DFT results

compound	symmetry	system	functional	remark	result
tetragonal intermetallic Zr₂PtZn	P4/mmm, tetragonal	-	DFT-r2SCAN	-	unscreened plasma frequency 4.57 eV; r.m.s. Fermi speed 4.52 ×10⁵ m/s; ρ0λ product 11.2 ×10⁻¹⁶ Ω m²; ħω_p,min 4.39 eV; largest principal plasma frequency 4.67 eV; resistivity–mean free path product along the best axis 10.9 ×10⁻¹⁶ Ω m²
ScNiPdAl	F-43m	-	DFT-r2SCAN	-	reflectance at 450 nm 44 %; reflectance at 550 nm 37 %; reflectance at 633 nm 47 %; reflectance at 650 nm 50 %
orthorhombic barium gallium fluoride (BaGaF₅)	P2₁2₁2₁, orthorhombic	barium self-interstitial (Baᵢ), at the defect's most favorable μ limit	r2SCAN with HSE06 band edges	further charges may be stable	E_form at the VBM (q = +2) -5.70 eV; E_form at the VBM (q = 0) 7.64 eV
tetragonal barium copper oxide (BaCu₂O₂)	I4₁/amd, tetragonal	(100)-oriented surface	DFT-r2SCAN	-	valence band maximum below the vacuum level 3.41 eV
monoclinic CaO₈P₂Si	C2/c, monoclinic	uniaxial strain ε = -3.6% along [001]	PET-OMat-S (machine-learned potential)	-	energy relative to the unstrained structure 6.425 meV atom⁻¹; uniaxial stress σ (positive in tension) -4.958 GPa
triclinic ordered Hf₀.₇₅Ti₀.₂₅O₂	P1̄, triclinic	-	DFT-r2SCAN	-	bulk modulus B0 191 GPa
CsTmZnTe3	Cmcm	Zr on Tm's site	r2SCAN+rVV10 with HSE06 band edges	-	spectral width of the emission at T = 300 K (h⁺ capture, initial q = 0) 0.27 eV
Th5Sb4As	R-3m	-	r2SCAN+rVV10	-	average Bader volume of Th 25.3 Å3; average Bader volume of Sb 38.0 Å3; average Bader volume of As 30.9 Å3
monoclinic sodium yttrium scandium selenide (Na₃Y₂ScSe₆)	C2/m, monoclinic	T = 300 K	r2SCAN+rVV10	-	50% thermal conductivity accumulation frequency 66 cm-1; 90% thermal conductivity accumulation frequency 135 cm-1
orthorhombic scandium zirconium nitride (Sc₃ZrN₄)	Cmmm, orthorhombic	(201)-oriented surface	DFT-r2SCAN	-	r2SCAN molecular adsorption energy of H₂ -0.10 eV
rhombohedral PtCoO₂ (0001) on top of orthorhombic NaAlF₄ (010)	-	-	r2SCAN+rVV10	this method failed a lab check: work of separation	work of interfacial separation 0.469 J/m2
cubic intermetallic Li₂MgIn	Fm3̄m, cubic	-	DFT-r2SCAN	-	D(EF) 0.29 per eV per atom